Calculations on the junction between GaN and AlN on Al0.5Ga0.5N(10−10) with HSE06 + spin-orbit coupling (remark: this method failed a lab check: barrier for holes) yield a valence-band edge of GaN above that of AlN of 0.911 eV. Measurements on the interface of AlN with GaN find a valence band offset of 0.7 eV (in size, (0001) face).

Calculations on ZnS0.3125Se0.6875/Ge on Ge(110) with HSE06 + spin-orbit coupling yield a valence-band edge of ZnS0.3125Se0.6875 above that of Ge of -1.649 eV, a calculated Eg(ZnS0.3125Se0.6875) of 2.382 eV and a calculated Eg(Ge) of 0.716 eV.

With a dielectric-dependent hybrid + spin-orbit coupling, we obtain for β-Ga2O3/β-AlIn0.5Ga0.5O3 on β-Ga2O3(−201) (remark: this method failed a lab check: barrier for holes) a valence-band edge of β-Ga2O3 above that of β-AlIn0.5Ga0.5O3 of -0.217 eV.

With HSE06 + spin-orbit coupling, we obtain for the junction between Al0.125Ga0.875As0.5Sb0.5 and In0.625Al0.0625Ga0.3125As on InP(001) a valence-band edge of Al0.125Ga0.875As0.5Sb0.5 above that of In0.625Al0.0625Ga0.3125As of 0.318 eV and a calculated Eg(In0.625Al0.0625Ga0.3125As) of 0.630 eV.

Calculations on the junction between Ga0.3125Al0.6875N and AlN on AlN(10−10) with HSE06 + spin-orbit coupling (remark: this method failed a lab check: barrier for holes) yield a valence-band edge of Ga0.3125Al0.6875N above that of AlN of 0.289 eV.

With HSE06 + spin-orbit coupling, we obtain for the junction between ZnO and Mg0.1875Cd0.1875Zn0.625O on ZnO(10−10) (remark: this method failed a lab check: barrier for holes) a valence-band edge of ZnO above that of Mg0.1875Cd0.1875Zn0.625O of 0.153 eV.

Calculations on the junction between La0.5Bi0.5Al0.75Sc0.25O3 and LaAlO3 on La0.5Bi0.5Al0.75Sc0.25O3(001) with a dielectric-dependent hybrid + spin-orbit coupling yield a valence-band edge of La0.5Bi0.5Al0.75Sc0.25O3 above that of LaAlO3 of 0.293 eV, a calculated Eg(La0.5Bi0.5Al0.75Sc0.25O3) of 3.940 eV and a calculated Eg(LaAlO3) of 5.487 eV.

Calculations on the junction between Al0.4375Ga0.5625As0.625P0.375 and Ge on Ge(110) with HSE06 + spin-orbit coupling yield a valence-band edge of Al0.4375Ga0.5625As0.625P0.375 above that of Ge of -0.986 eV, a calculated Eg(Al0.4375Ga0.5625As0.625P0.375) of 1.968 eV and a calculated Eg(Ge) of 0.716 eV.